First-principles data

Within LDA, PdSiSe (space group No. 198) is found to have an enthalpy of formation of -0.49 eV/atom.